crystal	space group	method	highest vibration at Γ, with the longitudinal shift [cm⁻¹]	lowest polar vibration [cm⁻¹]	total width of the hyperbolic ranges [cm⁻¹]
Nb₃CaO₆	Immm	PBEsol+U	690	123	280